First-principles data

formula & space group & functional & result \\
\hline
Fe3CoPdNi & Amm2 & PET-OMat-S (machine-learned potential) & unit cell volume (Z = 2) 136.0 Å³ \\
GaIn$_2$AlO$_6$ & R3, no. 146 & SevenNet-l3i5 (machine-learned potential) & unit cell volume (hexagonal axes) 330.9 Å³; number of formula units Z 3 \\
Bi$_2$PdPtY$_2$ & R3m, no. 160 & SevenNet-0 (machine-learned potential) & unit cell volume (hexagonal axes, Z = 3) 460.8 Å³ \\
Cd$_4$TeS$_3$ & P$\bar{4}$3m, no. 215 & PET-OMat-S (machine-learned potential) & unit cell volume 228.2 Å³; number of formula units Z 1 \\
InOs$_2$Ta & Fm$\bar{3}$m, no. 225 & HSE12s & unit cell volume (16 atoms) 255.2 Å³ \\
AlBaRbF$_6$ & F$\bar{4}$3m, no. 216 & r2SCAN+rVV10 & unit cell volume 530.3 Å³; number of formula units Z 4; volume per atom 14.73 Å³ \\
MgHf2 & P-3m1 & r2SCAN+rVV10 & unit cell volume (Z = 2) 134.0 Å³ \\
YSc6InN8 & Pmm2 & MACE-MPA-0 (machine-learned potential) & unit cell volume 193.7 Å³; number of formula units Z 1 \\